Cr2Ir2Co2GaSi in P-4m2 was studied in LDA, where its bulk modulus equals 265 GPa.

Pd2Sn in P-62m was studied in HSE06, where its bulk modulus equals 146 GPa.